DFT results

At the r2SCAN+rVV10 level, copper(I) tetracyanoborate [P-43m] shows a unit cell volume (Z = 1) of 154.9 Å³. According to r2SCAN meta-GGA, CaB2H8 [Ccce] has a cell volume of 359.0 Å³ and a number of formula units Z of 4. At the DFT (PBEsol) level, Ta12Cr [R-3m] shows a unit-cell volume (hexagonal axes, Z = 3) of 691.9 Å³. At the r2SCAN meta-GGA level, ordered NiGe0.125Si0.875 [Pm] shows a unit cell volume of 193.1 Å³ and a number of atoms in the cell of 16. According to DFT-LDA, Al3BSb2As2 [Pmm2] has a conventional cell volume (Z = 1) of 181.0 Å³ and a volume per atom of 22.62 Å³. At the r2SCAN+rVV10 level, BaTlF5 [P212121] shows a volume of the unit cell (28 atoms) of 405.7 Å³ and a volume per atom of 14.49 Å³. According to DFT (PBEsol), Al10Ga3ZnHfLu [P4mm] has a conventional cell volume (Z = 1) of 265.6 Å³ and a volume per atom of 16.60 Å³. At the DFT (PBEsol) level, Lu6TeO12 [R-3] shows a cell volume (hexagonal axes, 57 atoms) of 728.2 Å³. According to PET-OMat-S (machine-learned potential), platinum monogermanide [Pm-3m] has a volume of the conventional unit cell of 32.60 Å³ and a number of formula units Z of 1. According to r2SCAN meta-GGA, ScB2CO6 [P1] has a volume of the unit cell of 216.8 Å³ and a number of atoms in the cell of 20. According to r2SCAN meta-GGA, Sr4Se2BrCl3 [Cm] has a volume of the conventional unit cell of 629.7 Å³ and a number of formula units Z of 2. At the r2SCAN meta-GGA level, OsRuTe4 [P2/m] shows a cell volume (Z = 1) of 138.9 Å³. According to DFT (PBEsol), Ga2AlP3 [C2] has a conventional cell volume (24 atoms) of 485.2 Å³. According to PBE+U, CrTl5F9 [Pmc21] has a conventional cell volume (30 atoms) of 607.2 Å³ and a volume per atom of 20.24 Å³. At the SCAN+rVV10 level, ordered Cs1.5Li1.5Bi [R-3m] shows a unit-cell volume (hexagonal axes, 24 atoms) of 969.9 Å³. At the HSE06+D3 level, Sn4HfSe10 [P-3m1] shows a volume of the conventional unit cell (Z = 1) of 396.4 Å³ and a volume per atom of 26.42 Å³. At the r2SCAN+SOC level, Al8La3Sr [P3m1] shows a conventional cell volume of 272.5 Å³ and a number of atoms in the cell of 12. According to PET-OMAD-S+D3(BJ) (machine-learned potential), LuRbTe2 [R-3m] has a cell volume V (hexagonal axes) of 397.5 Å³ and a number of atoms in the cell of 12. At the r2SCAN meta-GGA level, Ti3Ca4O10 [I4/mmm] shows a cell volume of 401.9 Å³ and a number of atoms in the cell of 34. According to PET-MAD-S 1.6 (machine-learned potential), Cd7S4Te2Se [Imm2] has a conventional cell volume (28 atoms) of 794.8 Å³ and a volume per atom of 28.38 Å³. According to MS-B86bl, Al5MoTi2 [Pmmm] has a unit cell volume (8 atoms) of 126.0 Å³. According to r2SCAN+U, red bronze Mo3KO9 [C2/m] has a cell volume V (52 atoms) of 718.1 Å³. According to r2SCAN meta-GGA, half-Heusler AuLiSb has a unit-cell volume of 259.0 Å³, a number of formula units Z of 4 and a volume per atom of 21.58 Å³. According to DFT (PBEsol), CeO [Fm-3m] has a volume of the conventional unit cell of 118.9 Å³ and a number of formula units Z of 4.